Ta2O5 (Pmma) / r2SCAN / E_hull: 43 meV per atom / cohesive energy E_c: 7.35 eV per atom / ρ: 8.43 g/cm³ / DFT+SOC formation energy: -3.043 eV per atom [experiment: Ta2O5 (phase not stated): formation enthalpy -2020 kJ/mol; Ta2O5 (rhombic): cohesive energy 7.1745 eV per atom (0 K), density 8.2 g/cm³]